Simulation summary

C54-TiSi₂ was studied in PBE, where its unit-cell volume equals 340.0 Å³, its number of atoms in the cell equals 24 and its volume per atom equals 14.17 Å³.